Simulation summary

[r2SCAN meta-GGA] SmNiSi2 (samarium nickel silicide) in Cmcm, No. 63: energy above hull = 0.0 meV/atom, states at Fermi level = 0.38 per eV per atom, unenhanced Sommerfeld coefficient = 3.56 mJ/(mol K²), density = 6.59 g/cm³
[r2SCAN meta-GGA] Sr2TmReO6 (strontium thulium rhenium oxide) in Fm-3m, No. 225: energy above hull = 35 meV/atom, states at Fermi level = 0.33 per eV per atom, unenhanced Sommerfeld coefficient = 7.7 mJ/(mol K²), density = 7.55 g/cm³, net moment without 4f moments = 2 μB per formula unit
[r2SCAN meta-GGA] Ba2ZnGa4Si3 (barium zinc gallium silicide) in P-4m2, No. 115: energy above hull = 81 meV/atom, cohesive energy = 3.42 eV/atom, states at Fermi level = 0.26 per eV per atom, unenhanced Sommerfeld coefficient = 6.0 mJ/(mol K²), density = 5.41 g/cm³
[r2SCAN meta-GGA] Sr5In3 in P63/mcm: energy above hull = 45 meV/atom, cohesive energy = 2.44 eV/atom, states at Fermi level = 0.57 per eV per atom, unenhanced Sommerfeld coefficient = 10.64 mJ/(mol K²), density = 4.10 g/cm³
[r2SCAN meta-GGA] Sc-Al compound ScAl in Pbcm, No. 57: energy above hull = 19 meV/atom, cohesive energy = 4.27 eV/atom, states at Fermi level = 0.79 per eV per atom, unenhanced Sommerfeld coefficient = 3.74 mJ/(mol K²), density = 3.00 g/cm³
[r2SCAN meta-GGA] Sc-Ag-Au compound ScAgAu in I4mm, No. 107: energy above hull = 0.0 meV/atom, cohesive energy = 4.06 eV/atom, states at Fermi level = 0.35 per eV per atom, unenhanced Sommerfeld coefficient = 2.49 mJ/(mol K²), density = 10.52 g/cm³, formation energy with spin-orbit coupling = -0.631 eV/atom
[r2SCAN meta-GGA] Cs4Ag3F10 (cesium silver fluoride) in I4/mmm, No. 139: energy above hull = 12 meV/atom, cohesive energy = 3.36 eV/atom, states at Fermi level = 0.23 per eV per atom, unenhanced Sommerfeld coefficient = 9.2 mJ/(mol K²), density = 5.46 g/cm³
[r2SCAN meta-GGA] Sr3Au2P4 (strontium gold phosphide) in C2/m, No. 12: energy above hull = 111 meV/atom, cohesive energy = 3.77 eV/atom, states at Fermi level = 0.35 per eV per atom, unenhanced Sommerfeld coefficient = 7.38 mJ/(mol K²), density = 6.37 g/cm³, formation energy with spin-orbit coupling = -0.917 eV/atom
[r2SCAN meta-GGA] Ni-Pd-Pt compound NiPdPt2 in R-3m, No. 166: energy above hull = 0.0 meV/atom, cohesive energy = 5.15 eV/atom, states at Fermi level = 0.58 per eV per atom, unenhanced Sommerfeld coefficient = 5.48 mJ/(mol K²), density = 16.13 g/cm³, formation energy with spin-orbit coupling = -0.115 eV/atom
[r2SCAN meta-GGA] Au-Zn-Al compound Au8ZnAl2 in P-1, No. 2: energy above hull = 8 meV/atom, cohesive energy = 3.50 eV/atom, states at Fermi level = 0.22 per eV per atom, unenhanced Sommerfeld coefficient = 5.6 mJ/(mol K²), density = 14.94 g/cm³, formation energy with spin-orbit coupling = -0.239 eV/atom
[r2SCAN+U] Sr4Fe3RuO12 in P4/mmm: energy above hull = 7 meV/atom, states at Fermi level = 0.05 per eV per atom, unenhanced Sommerfeld coefficient = 2.6 mJ/(mol K²), density = 5.73 g/cm³
[r2SCAN+rVV10] Rb6VP4 in P63mc: energy above hull = 8 meV/atom, cohesive energy = 2.68 eV/atom, states at Fermi level = 0.92 per eV per atom, unenhanced Sommerfeld coefficient = 23.8 mJ/(mol K²), density = 3.02 g/cm³
[r2SCAN meta-GGA] Ce5AcN6 (cerium actinium nitride) in C2/m, No. 12: energy above hull = 23 meV/atom, cohesive energy = 5.95 eV/atom, states at Fermi level = 0.90 per eV per atom, unenhanced Sommerfeld coefficient = 25.4 mJ/(mol K²), density = 8.18 g/cm³, formation energy with spin-orbit coupling = -1.612 eV/atom
[r2SCAN meta-GGA] Gd5Sn3O (gadolinium tin oxide) in I4/mcm, No. 140: energy above hull = 0.0 meV/atom, cohesive energy = 5.04 eV/atom, states at Fermi level = 0.33 per eV per atom, unenhanced Sommerfeld coefficient = 7.02 mJ/(mol K²), density = 8.09 g/cm³, formation energy with spin-orbit coupling = -1.404 eV/atom
[r2SCAN meta-GGA] Nb-Rh compound Nb3Rh in Fm-3m, No. 225: energy above hull = 81 meV/atom, cohesive energy = 6.42 eV/atom, states at Fermi level = 0.59 per eV per atom, unenhanced Sommerfeld coefficient = 5.60 mJ/(mol K²), density = 9.48 g/cm³
[r2SCAN+rVV10] Rb3ThPu2S6 (rubidium thorium plutonium sulfide) in C2/m, No. 12: energy above hull = 13 meV/atom, cohesive energy = 4.87 eV/atom, states at Fermi level = 0.64 per eV per atom, unenhanced Sommerfeld coefficient = 18.2 mJ/(mol K²), density = 5.61 g/cm³, formation energy with spin-orbit coupling = -1.955 eV/atom